Calculations on Ga₂AlNAs₂ (Imm2) with BLYP+D3 (remark: doubtful: it includes the strain energy of another functional's geometry) yield a formation energy of -0.50 eV per atom.
With r²SCAN, we obtain for Co₂SnSe₄ (Pmn2₁) a computed minimum direct energy gap of 1.12 eV.
With r2SCAN+rVV10, we obtain for cotunnite-type lead(II) bromide (Pnma) a DOS effective mass of electrons m_de of 0.98 m_0, a lightest principal electron mass of 0.30 m_0, a heaviest principal electron mass of 2.03 m_0, an energy of the next band above the CBM at the same k-point, relative to the CBM of 0.66 eV, a hole density-of-states effective mass of 1.61 m_0 and a smallest principal effective mass of holes of 0.90 m_0.
Calculations on CaLa₂ZrO₆ (R3) with r²SCAN yield a volume of 15.4 Å³/atom.
With r²SCAN, we obtain for K₄CuNiS₄ (P1̄) a maximum local moment m_max of 1.42 Bohr magnetons, a J_s of 0.00 T and an energy of the lowest non-ferromagnetic order relative to the ferromagnetic state of -6 meV per magnetic atom.
With r²SCAN, we obtain for K₃Lu(BO₃)₂ (Pnma) a magnetic moment per atom of 0.00 μ_B/atom.
With r²SCAN, we obtain for CsPbPS4 (Pnma) a mass per unit volume of 4.10 g cm⁻³ and an E_coh per atom of 3.52 eV per atom.
With PET-OMAD-S (machine-learned potential), we obtain for Ta2RuCu (P4mm) (remark: without LO-TO splitting) a highest-frequency Γ mode without LO–TO splitting of 216 1/cm.
Calculations on Pt₂Ga₃ (P3̄m1) (at the lattice parameters of Ni₂Ga₃) with PBEsol yield an average distance from each atom to its closest neighbor of 2.354 angstrom and an average of the 11 shortest interatomic distances from the Pt site of 2.552 angstrom.
Calculations on YbP₂O₄Cl (Imma) with r²SCAN yield a formation energy of -2.23 eV per atom.
With PBE, we obtain for Hf₄Ta₂O₁₃ (P1̄) a volume of 11.5 Å³/atom.
Calculations on AcPtSi₃ (I4mm) with r²SCAN yield a ρ(300 K) for 8 nm × 8 nm wire from r2SCAN of 26.2 μΩ·cm.